First-principles data

C7H4Cl2O (space group #4) / r²SCAN+D3(BJ) / unit cell volume: 342.6 Å³ / number of atoms in the cell: 28
P2S2I4 (space group #12) / optB86b-vdW / volume of the unit cell: 541.9 Å³ / number of formula units Z: 2
VNiTe2 (space group #164) / DFT-r2SCAN / volume of the conventional unit cell: 85.00 Å³ / number of atoms in the cell: 4
In3Rh4Dy (space group #123) / DFT-r2SCAN / conventional cell volume (Z = 1): 137.1 Å³